compound	symmetry	case	method	remark	result	measured
SrHOI	P6$_{3}$mc	-	r2SCAN+D3(BJ)	-	lowest zone-center optical phonon frequency (negative if imaginary) 30.79 cm^-1; average high-frequency dielectric constant 3.290; isotropically averaged refractive index n(λ → ∞) 1.814; extraordinary minus ordinary refractive index -0.006	-
θ-alumina	C2/m	defect pair of an aluminum-site vacancy and magnesium incorporated on the aluminum sublattice	PBE0	Mg_Al–v_Al(+2) can rearrange into a lower defect; the host may rearrange around Mg_Al–v_Al(+2); the host may rearrange around Mg_Al–v_Al(+1); Mg_Al–v_Al can rearrange into a lower defect	(+2/+1) double donor level above the valence band 0.64 eV	-
AuAlS2	C2/c	-	HSE	-	theoretical direct band gap 2.04 eV; theoretical band gap in the presence of spin-orbit coupling 1.36 eV; theoretical SOC-corrected minimum direct gap 1.89 eV	-
Ba$_{2}$CaPd$_{9}$	R$\bar{3}$m	-	r²SCAN	-	mean Bader effective charge Q$_{B}$ of Ba 1.17 e; mean Bader effective charge Q$_{B}$ of Ca 1.48 e; mean Bader effective charge Q$_{B}$ of Pd -0.42 e	-
Mn$_{2}$SiO$_{6}$	Pbcn	-	r2SCAN+U	-	shear modulus μ 171 GPa; E-modulus 420 GPa	-
Ca$_{5}$Sb$_{3}$	P6$_{3}$/mcm	-	r2SCAN+rVV10	-	elastic constant C$_{11}$ 102 GPa; elastic constant C$_{12}$ 25.8 GPa; elastic constant C$_{13}$ 18.2 GPa; elastic constant C$_{33}$ 55.6 GPa; elastic constant C$_{44}$ 23.2 GPa	-
MgTiNi4	F-43m	-	revTPSS	-	formation energy per atom -0.29 eV/atom	-
TiCoAl	Pnma	-	r²SCAN	-	theoretical bandgap energy 0.00 eV	-
Sr$_{2}$CuAu$_{3}$As$_{4}$	P$\bar{4}$m2	-	r²SCAN	-	plasma frequency 4.03 eV; root mean square (RMS) electron velocity on the Fermi surface 6.28 ×10⁵ m/s; product of resistivity and mean free path 20.8 ×10⁻¹⁶ Ω m²; minimum plasma frequency 2.51 eV; maximum plasma frequency 4.60 eV; electrical resistivity times electron mean free path (ρ·λ) for transport along the best axis 16.4 ×10⁻¹⁶ Ω m²	-
RbInICl	R3m	-	r2SCAN+rVV10	-	in-plane (ab) hole effective mass 4.2 m₀; hole effective mass along c 0.78 m₀	-
C$_{12}$H$_{4}$N$_{2}$S$_{2}$	P$\bar{1}$	-	r2SCAN+rVV10	-	elastic constant C$_{44}$ 2.9 GPa; elastic constant C$_{55}$ 3.3 GPa; elastic constant C$_{66}$ 8.6 GPa; elastic constant C$_{14}$ 0.6 GPa; elastic constant C$_{15}$ 0.3 GPa; elastic constant C$_{16}$ -0.3 GPa	-
C$_{14}$H$_{12}$BrNO$_{4}$	C2	-	HSE	-	theoretical bandgap energy 4.58 eV	-
Rb2MgSnCl6	Fm-3m	-	r2SCAN+rVV10	-	average Bader volume of Rb 30.6 Å3; average Bader volume of Mg 5.4 Å3; average Bader volume of Sn 20.4 Å3; average Bader volume of Cl 33.5 Å3	-
LaWN$_{3}$ (lanthanum tungsten nitride)	R3c	-	r²SCAN	-	mass density 9.34 g/cm^3; energy relative to competing phases -93 meV/atom; cohesive energy E$_{c}$ 6.47 eV/atom	-
schreibersite (triiron phosphide)	-	-	r2SCAN+D3	-	net spin moment 1.72 Bohr magnetons per atom	saturation moment per atom 1.35 μB
Au$_{2}$Ga on ZnO(000$\bar{1}$)	-	-	r2SCAN with HSE06 band edges	this method failed its lab check	Schottky barrier height for electrons -0.10 eV; Schottky barrier height for holes 2.59 eV	-
inverse spinel magnesium indium oxide	Imma	-	HSE	-	theoretical bandgap energy 2.97 eV	-
C18H17NO3S	P-1	-	r2SCAN+rVV10	-	formation energy per atom -0.13 eV/atom	-
LiMnVF$_{6}$	P4$_{2}$nm	-	r2SCAN+U	-	heat capacity per unit mass at constant volume and 298 K 0.833 kJ/(kg K)	-
TaMoRhCo	Fmmm	-	optB88-vdW	-	DOS within ~0.4 eV of E$_{F}$ 0.913 states/eV per atom; mixing energy relative to Mo$_{2}$RhCo and Ta$_{2}$RhCo in the Pmmm structure -12.91 meV/atom	-
erbium iron garnet (Er$_{3}$Fe$_{5}$O$_{12}$)	-	-	r²SCAN	-	Curie temperature excluding 4f moments 572 K; mean-field ordering temperature excluding 4f moments 911 K; Curie–Weiss temperature excluding 4f moments -1040 K; spin-wave stiffness 807 meV Å²; A$_{exch}$ 6.9 pJ/m	-
KVBr$_{3}$	P6$_{3}$/mmc	-	r2SCAN+U+rVV10	-	density of states effective mass for electrons 9.7 m₀; N$_{c}$ at 300 K 7.6e+20 cm^-3; energy of the next same-spin conduction band above the lowest conduction band 0.00 eV; effective hole mass 5.9 m₀; m*$_{DOS}$,h 11 m₀; effective density of states for holes at T = 300 K 8.8e+20 cm^-3	-
Ti$_{6}$AgIn$_{5}$	Cmmm	-	r²SCAN	metallic, and in good metals electrons carry most of the heat	K/G 1.62; v$_{l}$ 5.10 km s⁻¹; shear sound velocity 2.97 km s⁻¹; v$_{m}$ 3.29 km s⁻¹; Θ$_{D}$ 368 K; minimum lattice thermal conductivity κ$_{min}$ 0.86 W m⁻¹ K⁻¹	-
Zr$_{4}$NbZn$_{3}$	P4/mmm	-	r²SCAN	metallic, and in good metals electrons carry most of the heat	carrier thermal conductivity LσT at 300 K calculated with PBEsol 14 W m⁻¹ K⁻¹; K/G 3.16; v$_{l}$ 4.72 km s⁻¹; shear sound velocity 2.23 km s⁻¹; v$_{m}$ 2.51 km s⁻¹; Θ$_{D}$ 280 K; minimum lattice thermal conductivity κ$_{min}$ 0.72 W m⁻¹ K⁻¹	-